DFT results

compound & space group & method & result \\
\hline
GaIn$_{6}$ScN$_{8}$ & #156 & DFT-LDA & conventional cell volume 229.5 Å³; number of formula units Z 1; volume per atom 14.34 Å³ \\
MgMn2F6 & R-3 & MACE-MPA-0 (machine-learned potential) & conventional cell volume (hexagonal axes, 27 atoms) 453.5 Å³ \\
FeW$_{3}$ & #166 & PET-OMat-S (machine-learned potential) & conventional cell volume (hexagonal axes, Z = 3) 182.2 Å³ \\
AlBN$_{2}$ & #115 & PW91 & conventional cell volume (4 atoms) 32.76 Å³ \\